r2SCAN+U predicts that NaFe₅O₈ (sodium iron oxide) (Cm) has a net magnetic moment of 0.00 μB/atom.
r2SCAN gives the Zn-La-Y-Al compound ZnLaYAl (F4̄3m) a phonon-limited resistivity at 300 K of 54.5 μΩ cm.
r2SCAN predicts that the Ir-In compound IrIn₂ (Fm3̄m) has a lattice constant a of 6.360 Å, a density of 10.89 g/cm³ and a mean distance to the nearest neighbour of 2.754 Å.
r2SCAN+rVV10 gives PtSi₂As₄ (P1̄) (no spin) a formation energy of -0.29 eV/atom.
r2SCAN predicts that the 119Sn Mössbauer spectrum of La2Pt4Ga3Sn (P-4m2) has an isomer shift against CaSnO3 or SnO2 (Sn) of 1.60 mm/s, a quadrupole splitting (Sn) of 0.67 mm/s, a field gradient Vzz (Sn) of -8.08 ×10²¹ V/m² and a field gradient's asymmetry (Sn) of 0.00.
r2SCAN predicts that Ti₁₅TeO₃₂ (Cm) has a density of 4.41 g/cm³, an energy above competing phases of 38 meV/atom and a cohesive energy of 6.55 eV/atom.
r2SCAN predicts that Zn₃Sb₄O₆F₆ (I4̄3m) has a nearest neighbours (Sb–O) of 1.99 Å and a nearest neighbours (Zn–F) of 2.04 Å.
r2SCAN predicts that Zr₂BeP (zirconium beryllium phosphide) (P2₁/m) has a unscreened plasma energy of free electrons of 3.75 eV, a least unscreened plasma energy over polarisations of 2.72 eV, a lowest plasmon of 18.36 eV, a sunlight absorbed by an opaque piece of 49 %, a daylight through a 10 nm film of 29 % and a width of hyperbolic range of 0.00 eV.
r2SCAN+U predicts that Ac₃Ga₂CrO₉ (actinium gallium chromium oxide) (P3̄m1) has a formation energy of -3.10 eV/atom.
PET-OMat-S (machine-learned potential) predicts that the Zr-Mn-Cu compound Zr₂MnCu (P4/mmm) has an elastic constant C44 of 29.26 GPa, a Poisson's ratio (Hill average) of 0.371, a longitudinal speed of sound in a polycrystal of 4.840 km/s, a transverse speed of sound in a polycrystal of 2.192 km/s and an elastic Debye temperature of 287.0 K.
r2SCAN predicts that the Sr-Zn-Ga compound Sr₃Zn₂Ga₄ (P6̄m2) has a unscreened plasma energy of free electrons of 3.85 eV, a least unscreened plasma energy over polarisations of 0.88 eV, a lowest plasmon of 11.17 eV, a sunlight absorbed by an opaque piece of 46 %, a daylight through a 10 nm film of 38 % and a width of hyperbolic range of 0.00 eV.
r2SCAN gives ScPd₁₄Te (scandium palladium telluride) (P4/mmm) a plasma frequency of 2.96 eV, a rms Fermi velocity of 2.45 ×10⁵ m/s, a resistivity times mean free path of 15.7 ×10⁻¹⁶ Ω m², a lowest plasma frequency of 2.77 eV, a highest plasma frequency of 3.05 eV and a resistivity times mean free path along best axis of 15.2 ×10⁻¹⁶ Ω m².
r2SCAN gives RhCaTeO₆ (P312) a bulk modulus of 112 GPa.
r2SCAN predicts that CdPuPN (R3̄m) has a net magnetic moment of 0.00 μB/atom.
r2SCAN predicts that the (0001) surface of V₈WGe (vanadium tungsten germanide) (R3̄m) has a work function of 4.52 eV.
r2SCAN+rVV10 predicts that P63/mmc Ti(10-10) on F-43m BP(100) has a shortest distance across of 2.16 Å.
r2SCAN+rVV10 shifted to the HSE06 gap predicts that CsAg2BiS3 (P21/c) has a refractive index at long wavelengths of 2.78, an electronic permittivity of 7.75, a refractive index at 589 nm of 3.20, a birefringence at long wavelengths of 0.121, a birefringence at 589 nm of 0.250 and an onset of direct absorption at 1 per μm of 2.27 eV.
r2SCAN predicts that LaAu₃Sc₄O₁₂ (lanthanum gold scandium oxide) (Im3̄) has a bulk over shear modulus of 2.07, a longitudinal sound speed of 6.40 km/s, a transverse sound speed of 3.47 km/s, a mean sound speed of 3.87 km/s, a Debye temperature of 502 K and a minimum lattice thermal conductivity of 1.4 W/(m K).
r2SCAN gives EuHfB₂O₆ (R3̄) a field gradient Vzz (O) of -5.51 ×10²¹ V/m², a field gradient's asymmetry (O) of 0.99, a quadrupole coupling size (O) of 3.41 MHz and a highest NQR line (O) of 0.905 MHz.
HSE06 predicts that the (130) surface of KNd2CuS4 (Cmcm) (ending in half a plane of Cu over K, from the bulk band edges) (remark: 4f levels left out) has a surface ionization energy of 4.89 eV.
r2SCAN+rVV10 and r2SCAN gives CdInBr₃ (cadmium indium bromide) (Pnma) a strongest infrared line of 119 cm-1, a strongest infrared line's intensity of 104 km/mol, a total infrared intensity of 607 km/mol and a highest polar longitudinal frequency of 173 cm-1.
r2SCAN predicts that Rh₂FeSb (rhodium iron antimonide) (I4/mmm) has a mean Bader charge (Rh) of -0.54 e, a mean Bader charge (Fe) of 0.66 e and a mean Bader charge (Sb) of 0.43 e.
r2SCAN+rVV10 gives the Er (0001) [P6₃/mmc]/SrMg₂N₂ (0001) [P3̄m1] interface (remark: this method failed a lab check: work of separation) a work of separation of 1.57 J/m².
HSE06 gives the (110) surface of Gd₁₁Y₅O₂₄ (gadolinium yttrium oxide) (C2) (top layer GdO₃, then 2 Gd and YO₃, from the bulk band edges) a surface electron affinity of 0.28 eV.